PET-MAD-S 1.6 (machine-learned potential) predicts that cubic As3In4N (space group P-43m) has a unit cell volume (8 atoms) of 196.6 Å³ and a volume per atom of 24.58 Å³.
HSE06 gives monoclinic S4SeSr5 (space group C2/m) a volume of the conventional unit cell (20 atoms) of 562.7 Å³.
PET-MAD-S 1.6 (machine-learned potential) predicts that wurtzite InSb has a unit cell volume (4 atoms) of 139.8 Å³ and a volume per atom of 34.95 Å³.
r2SCAN+rVV10 predicts that rhombohedral cesium potassium mercury chloride Cs3K3HgCl8 (space group R-3m) has a unit cell volume (hexagonal axes) of 1629 Å³ and a number of atoms in the cell of 45.
GFN1-xTB (tight binding) predicts that Pb4SnSe5 (space group R-3m) has a unit cell volume (hexagonal axes, 30 atoms) of 755.9 Å³ and a volume per atom of 25.20 Å³.
LDA gives tetragonal indium gallium sulfide In3GaS4 (space group I-42m) a cell volume of 356.8 Å³ and a number of formula units Z of 2.
SevenNet-l3i5 (machine-learned potential) predicts that hexagonal gadolinium copper oxide GdCuO2 (space group P63/mmc) has a volume of the unit cell (8 atoms) of 130.9 Å³.
SevenNet-l3i5 (machine-learned potential) gives tetragonal Ru-Ni compound Ru5Ni4 (space group I4/mmm) a volume of the unit cell (18 atoms) of 226.6 Å³.
PBEsol predicts that tetragonal LaOScSe2 (space group P4/nmm) has a unit-cell volume (10 atoms) of 215.7 Å³.
SevenNet-0 (machine-learned potential) gives Ta2Ru4NiRh (space group P4/mmm) a conventional cell volume of 116.2 Å³ and a number of formula units Z of 1.
PET-MAD-S 1.6+D3(BJ) (machine-learned potential) gives trigonal Al4SSe2Te (space group P3m1) a cell volume of 203.3 Å³ and a number of atoms in the cell of 8.
r2SCAN gives tetragonal Rh-Cu compound Rh3Cu (space group P4/mmm) a unit cell volume of 53.17 Å³ and a number of atoms in the cell of 4.